BaSr₂I₆ [C2/m] / r2SCAN+rVV10 / energy above the convex hull: 47 meV/atom / atomization energy per atom: 3.60 eV per atom / D_calc: 4.19 g/cc / SOC-corrected formation energy: -1.930 eV per atom
Sc₃TiO₆ [P1̄] / r2SCAN+U / mean Bader charge on scandium atoms: 2.09 e / mean Bader charge on titanium atoms: 2.05 e / mean Bader charge on oxygen atoms: -1.39 e